Calculated properties

Formula  Space group  System  measured  Functional  Remark  Result
strontium yttrium niobate  P2_1/c  -  -  HSEsol  of the electrons alone, at long wavelengths  refractive index (RI) 2.01; double refraction 0.00976
alpha-dysprosium sesquisulfide  -  T/K = 600  -  r2SCAN meta-GGA  -  a-axis κph within one 100 nm crystallite 0.97 W m-1 K-1; lattice thermal conductivity along the b axis within a single 100 nm grain 1.7 W m-1 K-1; lattice contribution to the thermal conductivity along c within one grain of size 100 nm 0.85 W m-1 K-1
PdGeSb2S6  C2/m  -  -  r2SCAN+rVV10  -  calculated direct band gap 0.39 eV
Ni2MnIn  Fm-3m  -  a = 6.069 Å (L21, 298 K)  AM05  -  lattice constant a 5.955 Å
CaAgPO4  Cmcm  -  -  r2SCAN shifted to the HSE06 gap  -  zero-frequency electronic refractive index 1.76; ε_inf 3.08; n at 589 nm 1.78; long-wavelength birefringence 0.037; optical birefringence at 589 nm 0.039; Abbe's number 53
BaSrSnO4  Cmcm  -  -  SevenNet-0 (machine-learned potential)  -  lowest ω_opt(Γ) (< 0 if imaginary) -76.14 cm⁻¹
Ti2IrAl3  P63/mmc  -  -  r2SCAN meta-GGA  -  n(Ti 3d) per atom summed over filled states 2.8; mean energy of the filled titanium 3d states measured from the Fermi level -1.49 eV; n(Ir 5d) per atom summed over filled states 8.2; mean energy of the filled iridium 5d states measured from the Fermi level -3.29 eV; n(Al 3p) per atom summed over filled states 2.5; mean energy of the filled aluminum 3p states measured from the Fermi level -3.66 eV
α-elemental bismuth  -  (11-20) in-plane biaxial strain of -0.8%  -  mBEEF  -  density of electronic states g(E) within roughly 0.2 eV on either side of the Fermi level 0.076 states/eV per atom; E_strain 0.933 meV atom⁻¹; average in-plane stress (tensile positive) -0.495 GPa
Ba2SbSnP  P2_1/m  (010) facet, 6.9 Å thick film  -  HSE06 hybrid DFT  -  E_vac − E_VBM 3.70 eV
Mg4Ga4PN3  I4mm  -  -  GGA-PBEsol  doubtful: the cell and its end members may not have kept one structure  MgGaN–MgGaP mixing energy (P4/nmm endmembers as reference) 102.8 meV atom⁻¹
V6InSi  Pm-3  -  -  r2SCAN meta-GGA  -  n(Si 3p) per atom summed over filled states 3.2; mean energy of the filled silicon 3p states measured from the Fermi level -3.50 eV
InGa2N3  P3m1  -  -  r2SCAN meta-GGA  -  lowest ω_opt(Γ) (< 0 if imaginary) 56.03 cm⁻¹
PZT 25/75  I4mm  -  -  r2SCAN meta-GGA  -  B/G ratio 1.86; speed of sound (longitudinal) 4.22 km/s; transverse wave speed cT 2.36 km/s; Debye velocity 2.63 km/s; Debye temperature θD 329 K; minimum lattice thermal conductivity κ_min 0.88 W m-1 K-1
Ga4NP2Sb  P3m1  ε_[1-100] = -2%, uniaxial  -  r2SCAN meta-GGA  -  lowest ω_opt(Γ) (< 0 if imaginary) 46.79 cm⁻¹
Ca2SnRuO6  P2_1/c  -  -  r2SCAN meta-GGA  -  elastic constant C44 84.2 GPa; elastic constant C55 62.0 GPa; elastic constant C66 94.4 GPa; elastic constant C15 -5.5 GPa; elastic constant C25 -3.3 GPa; elastic constant C35 14.7 GPa
CaPt3O6  Cmmm  at 600 K  -  r2SCAN meta-GGA  -  median mean free path of heat-carrying phonons 68 nm; κ-weighted median phonon speed 2.9 km/s; median relaxation time τ of the heat carriers 18 ps
CoIrF6  R-3  -  -  r2SCAN+U shifted to the HSE06 gap  -  calculated absorption onset energy minus bandgap 0.08 eV; direct absorption edge (α = 10 μm⁻¹) 2.33 eV; α_dir(589 nm) 9.1 per μm; ideal solar conversion efficiency of a 0.5 micron thick PV cell without phonon-assisted absorption 17.5 %
LaRhIn3  Pnma  -  -  r2SCAN meta-GGA  -  orbital-resolved DOS at EF for La 5d (eV⁻¹ per La atom) 0.78; orbital-resolved DOS at EF for La 4f (eV⁻¹ per La atom) 0.099; orbital-resolved DOS at EF for Rh 4d (eV⁻¹ per Rh atom) 0.53; orbital-resolved DOS at EF for In 5s (eV⁻¹ per In atom) 0.036; orbital-resolved DOS at EF for In 5p (eV⁻¹ per In atom) 0.32
ZnTaNbO6  P2_12_12  -  -  r2SCAN meta-GGA  -  B/G ratio 2.30; speed of sound (longitudinal) 6.03 km/s; transverse wave speed cT 3.17 km/s; Debye velocity 3.54 km/s; Debye temperature θD 469 K; minimum lattice thermal conductivity κ_min 1.4 W m-1 K-1
Ca2BN2H  Pnma  -  density = 2.365 g/cm³ (orthorhombic, calculated from X-ray cell)  r2SCAN meta-GGA  -  G 26.5 GPa; Young's modulus 70.9 GPa; Poisson coefficient 0.34; ρ 2.39 g/cm^3; hydrostatic bulk modulus 72.1 GPa; elastic anisotropy index Aᵁ 1.7
PtNi2CuCo4  P4mm  -  -  DFT-LDA  -  density of electronic states g(E) within roughly 0.2 eV on either side of the Fermi level 1.281 states/eV per atom; spin polarization near EF -72.24 %; largest atomic spin magnetic moment 1.696 μ_B
Y4CS2  Cmmm  -  -  r2SCAN meta-GGA  -  elastic constant C44 49.3 GPa; elastic constant C55 76.9 GPa; elastic constant C66 48.7 GPa
Zr12InAl3  P4/mmm  -  -  r2SCAN meta-GGA  -  reflectance at a wavelength of 450 nm 57 %; reflectance at a wavelength of 550 nm 58 %; reflectance at a wavelength of 633 nm 53 %; reflectance at a wavelength of 650 nm 54 %
Tl2(IO3)3  P-1  O-site N (NO), 2i site at (0.47, 0.62, 0.81), in equilibrium with the host's decomposition products  -  r2SCAN with HSE06 band edges  further charges may be stable  formation energy at the VBM for charge state +3 1.53 eV; formation energy at the VBM for charge state +2 1.99 eV; formation energy at the VBM for charge state +1 3.71 eV; formation energy at the VBM for charge state 0 5.24 eV; formation energy at the VBM for charge state -1 6.87 eV